r²SCAN with HSE06 band edges gives interstitial H in Ba2ZnMoO6 (space group Fm-3m) (remark: further charges may be stable) a transition level ε(+1/0) measured from the VBM of 2.97 eV and a transition level ε(+1/0) measured down from the CBM of 0.66 eV.

HSE06 hybrid DFT predicts that Be vacancy in BeZnSi2P4 (space group I-4) (remark: further charges may be stable) has a transition level ε(+2/0) measured from the VBM of 0.40 eV and a transition level ε(+2/0) measured down from the CBM of 1.57 eV.

r²SCAN+rVV10 with HSE06 band edges gives a hydrogen interstitial defect in orthorhombic BiPS4 (space group Ibca) a transition level ε(+1/−1) measured from the VBM of 2.05 eV and a transition level ε(+1/−1) measured down from the CBM of 0.23 eV.

r²SCAN with HSE06 band edges gives a copper interstitial defect in hexagonal LaHPo (space group P-6m2) a transition level ε(+2/+1) measured from the VBM of 0.18 eV, a transition level ε(+2/+1) measured down from the CBM of 2.05 eV, a transition level ε(+1/0) measured from the VBM of 2.22 eV and a transition level ε(+1/0) measured down from the CBM of 0.02 eV.

r²SCAN+rVV10 with HSE06 band edges predicts that nickel on the molybdenum site in 2H-MoS2 (space group P6_3/mmc) (remark: The perfect crystal gains by a distortion that a defect or a carrier set off in another calculation, so it is probably unstable at 0 K, and these numbers are for the undistorted form) has a transition level ε(+1/0) measured from the VBM of 0.03 eV, a transition level ε(+1/0) measured down from the CBM of 1.41 eV, a transition level ε(0/−1) measured from the VBM of 0.62 eV, a transition level ε(0/−1) measured down from the CBM of 0.82 eV, a transition level ε(−1/−2) measured from the VBM of 1.22 eV and a transition level ε(−1/−2) measured down from the CBM of 0.22 eV.

r²SCAN with HSE06 band edges gives the oxygen self-interstitial in tetragonal BaLa2PtO5 (space group P4/mbm) (remark: further charges may be stable) a transition level ε(0/−1) measured from the VBM of 1.33 eV, a transition level ε(0/−1) measured down from the CBM of 2.34 eV, a transition level ε(−1/−2) measured from the VBM of 2.33 eV and a transition level ε(−1/−2) measured down from the CBM of 1.34 eV.

r2SCAN meta-GGA predicts that an yttrium–germanium defect pair (Y(La)–Ge(La)) in A-type La2O3 (remark: Ge_La–Y_La(-1) has rearranged away from the named sites; the host may rearrange around Ge_La–Y_La(-1); the host may rearrange around Ge_La–Y_La(-3)) has a transition level ε(−1/−3) measured from the VBM of 3.77 eV.

r²SCAN with HSE06 band edges predicts that chlorine on the oxygen site in monoclinic Zr(PO4)F (space group C2/c) (8f site at (0.16, 0.01, 0.41)) has a transition level ε(+1/−1) measured from the VBM of 4.58 eV and a transition level ε(+1/−1) measured down from the CBM of 1.56 eV.

r²SCAN+rVV10 with HSE06 band edges gives carbon on the arsenic site in tetragonal AgGa2AsSe2 (space group I-4m2) a transition level ε(0/−1) measured from the VBM of 0.06 eV and a transition level ε(0/−1) measured down from the CBM of 0.86 eV.

r²SCAN+rVV10 with HSE06 band edges gives the bismuth vacancy in monoclinic BiCuO2 (space group P2_1/m) (remark: further charges may be stable) a transition level ε(−2/−3) measured from the VBM of 0.54 eV and a transition level ε(−2/−3) measured down from the CBM of 1.29 eV.

r²SCAN with HSE06 band edges predicts that vanadium on the beryllium site in monoclinic Be2Si2AsP3 (space group C2) (remark: further charges may be stable) has a transition level ε(+1/0) measured from the VBM of 1.21 eV and a transition level ε(+1/0) measured down from the CBM of 0.47 eV.

HSE06 hybrid DFT predicts that interstitial P in luzonite-type InGa3P4 (space group P-43m) has a transition level ε(+3/+1) measured from the VBM of 0.17 eV, a transition level ε(+3/+1) measured down from the CBM of 1.87 eV, a transition level ε(+1/0) measured from the VBM of 0.74 eV, a transition level ε(+1/0) measured down from the CBM of 1.30 eV, a transition level ε(0/−1) measured from the VBM of 1.40 eV and a transition level ε(0/−1) measured down from the CBM of 0.65 eV.

HSE06 hybrid DFT predicts that the nitrogen self-interstitial in β-NaFeO2-type MgSnN2 has a transition level ε(+2/+1) measured from the VBM of 0.57 eV, a transition level ε(+2/+1) measured down from the CBM of 1.70 eV, a transition level ε(+1/0) measured from the VBM of 1.67 eV and a transition level ε(+1/0) measured down from the CBM of 0.60 eV.

HSE06 hybrid DFT predicts that the selenium vacancy in hexagonal Y3CuGeSe7 (space group P6_3) (6c (0.09, 0.57, 0.75)) (remark: further charges may be stable) has a transition level ε(+2/0) measured from the VBM of 0.67 eV and a transition level ε(+2/0) measured down from the CBM of 1.39 eV.

r2SCAN meta-GGA gives Mg on Al's site next to Zn on Al's site in wurtzite AlN (space group P63mc) a transition level ε(+1/0) measured from the VBM of -0.17 eV, a transition level ε(0/−1) measured from the VBM of 0.32 eV and a transition level ε(−1/−2) measured from the VBM of 1.34 eV.

r²SCAN with HSE06 band edges predicts that the barium vacancy in triclinic Ba3(VO)2(PO4)4 (space group P-1) (Wyckoff 2i, at 0.42 0.79 0.41 in direct coordinates) (remark: further charges may be stable) has a transition level ε(+2/−1) measured from the VBM of 1.21 eV, a transition level ε(+2/−1) measured down from the CBM of 2.01 eV, a transition level ε(−1/−2) measured from the VBM of 1.48 eV and a transition level ε(−1/−2) measured down from the CBM of 1.74 eV.